Computed values

Li2CdSiO4 (Pmn21) by r2SCAN meta-GGA -> C_v(50 K) 19.2 J/(mol K), C_v(100 K) 48.0 J/(mol K), C_v(200 K) 104.0 J/(mol K), C_v(298 K) 138.4 J/(mol K), C_v(600 K) 178.4 J/(mol K), C_v(1000 K) 191.2 J/(mol K)
YVF5 (C2/c) by r²SCAN+U -> C_v(50 K) 31.5 J/(mol K), C_v(100 K) 77.0 J/(mol K), C_v(200 K) 128.1 J/(mol K), C_v(298 K) 149.1 J/(mol K), C_v(600 K) 167.3 J/(mol K), C_v(1000 K) 172.2 J/(mol K)
skutterudite LaRu₄P₁₂ by r2SCAN meta-GGA -> C_v(50 K) 39 J/(mol K), C_v(100 K) 143 J/(mol K), C_v(200 K) 298 J/(mol K), C_v(298 K) 359 J/(mol K), C_v(600 K) 406 J/(mol K), C_v(1000 K) 418 J/(mol K)
sulvanite-type copper niobium sulfide (Cu3NbS4) by r2SCAN meta-GGA -> C_v(50 K) 48.8 J/(mol K), C_v(100 K) 106.4 J/(mol K), C_v(200 K) 160.8 J/(mol K), C_v(298 K) 179.2 J/(mol K), C_v(600 K) 194.4 J/(mol K), C_v(1000 K) 197.6 J/(mol K)